{"compound": "Zr5N6", "space_group": "C2/m", "method": "LDA", "unit cell volume (22 atoms) [Å³]": 272.4}
{"compound": "MnFe₃Ni₂", "space_group": "C2/m, no. 12", "method": "PBEsol", "remark": "doubtful", "unit cell volume (Z = 4) [Å³]": 255.6}
{"compound": "Ta₅Co₁₁", "space_group": "P4mm, no. 99", "method": "PBEsol", "unit cell volume (Z = 1) [Å³]": 194.5, "volume per atom [Å³]": 12.16}
{"compound": "HfZr₂W₃N₆", "space_group": "P3, no. 143", "method": "r2SCAN", "unit cell volume (12 atoms) [Å³]": 140.0}
{"compound": "LaBi₁₁W₄Te₄O₄₂", "space_group": "P1, no. 1", "method": "r2SCAN+U", "unit cell volume (Z = 1) [Å³]": 830.2}
{"compound": "SnS2", "space_group": "Fd-3m", "method": "rSCAN", "unit cell volume [Å³]": 1131, "number of atoms in the cell": 48}
{"compound": "YGaSn", "space_group": "P6/mmm", "method": "PBEsol", "unit cell volume [Å³]": 137.6, "number of atoms in the cell": 6}
{"compound": "Ni₂AlGe", "space_group": "P4/mmm, no. 123", "method": "WC", "unit cell volume (4 atoms) [Å³]": 48.42}
{"compound": "Ga₅AsSb₄", "space_group": "Imm2, no. 44", "method": "r2SCAN", "unit cell volume [Å³]": 550.9, "number of formula units Z": 2}
{"compound": "Li₃GaAlInO₆", "space_group": "Cm, no. 8", "method": "MACE-MPA-0 (machine-learned potential)", "unit cell volume (24 atoms) [Å³]": 232.2}
{"compound": "Sc₈Se₅S", "space_group": "Immm, no. 71", "method": "PBEsol", "unit cell volume [Å³]": 584.4, "number of atoms in the cell": 28}
{"compound": "TaNbCN", "space_group": "P6₃mc, no. 186", "method": "MACE-MPA-0 (machine-learned potential)", "unit cell volume (8 atoms) [Å³]": 87.89, "volume per atom [Å³]": 10.99}
{"compound": "2H-CuInO2", "space_group": "P63/mmc", "method": "PET-OMAD-S (machine-learned potential)", "unit cell volume [Å³]": 109.2, "number of atoms in the cell": 8}
{"compound": "Ca₂PtIrO₆", "space_group": "C2/m, no. 12", "method": "r2SCAN", "unit cell volume (20 atoms) [Å³]": 227.2}
{"compound": "rock-salt GeSe", "method": "PET-MAD-S 1.6 (machine-learned potential)", "remark": "doubtful: the cell's symmetry or starting geometry may have kept it from a lower structure", "unit cell volume (Z = 4) [Å³]": 179.2}
{"compound": "In₂GaPAs₂", "space_group": "Immm, no. 71", "method": "PET-OMat-S (machine-learned potential)", "unit cell volume [Å³]": 259.3, "number of atoms in the cell": 12, "volume per atom [Å³]": 21.61}
{"compound": "MgRh₃Ga₂", "space_group": "P3̄m1, no. 164", "method": "r2SCAN", "unit cell volume [Å³]": 82.38, "number of atoms in the cell": 6}
{"compound": "GeSi₃", "space_group": "Cmme, no. 67", "method": "PET-MAD-S 1.6 (machine-learned potential)", "unit cell volume (16 atoms) [Å³]": 351.5}
{"compound": "Sn2Ge5Se7", "space_group": "R-3m", "method": "PBEsol", "unit cell volume (hexagonal axes) [Å³]": 958.4, "number of atoms in the cell": 42}
{"compound": "Ta₂TiVO₈", "space_group": "Imm2, no. 44", "method": "PET-OMat-S (machine-learned potential)", "unit cell volume [Å³]": 279.1, "number of atoms in the cell": 24}
{"compound": "LiTaSF4", "space_group": "P4/nmm", "method": "r2SCANh", "unit cell volume (Z = 2) [Å³]": 237.0}
{"compound": "BaPtGaGe₂", "space_group": "I4mm, no. 107", "method": "r2SCAN", "unit cell volume (10 atoms) [Å³]": 217.3}
{"compound": "Nb2Ru3Ag", "space_group": "R-3m", "method": "PBE", "unit cell volume (hexagonal axes) [Å³]": 290.4, "number of atoms in the cell": 18}
{"compound": "EuTiB₃", "space_group": "P2₁/m, no. 11", "method": "PBE+U", "unit cell volume (Z = 2) [Å³]": 123.1}